DFT results

CuZn₉O₁₀ in P1, triclinic | r2SCAN meta-GGA | crystallographic density Dx: 5.73 g/cm3 | formation energy with respect to competing phases: 42 meV per atom | cohesive energy: 3.79 eV/atom
K4CoMo4O15 in P-1 | r²SCAN+U | shear elastic modulus: 20.1 GPa | elastic modulus: 52.2 GPa | Poisson ratio (ν): 0.30 | crystallographic density Dx: 3.72 g/cm3 | bulk modulus under hydrostatic loading: 40.7 GPa | universal anisotropy factor AU: 0.35
LiTlHPO₃ in C2, monoclinic | r²SCAN+rVV10 shifted to the HSE06 gap | E_onset (direct absorption, α = 1/μm): 5.28 eV | theoretical optical absorption onset relative to Eg: 0.14 eV | E_onset (direct absorption, α = 10/μm): 5.30 eV | α_dir(589 nm): 0.00 per μm | ideal solar cell efficiency for a 0.5 μm thick absorber with direct absorption only: 0.0 %
Bi₂GeO₅ (100)/Cu₂HgGeS₄ (001) | r²SCAN+rVV10 with HSE06 band edges | VBM of Bi₂GeO₅ relative to Cu₂HgGeS₄: -2.96 eV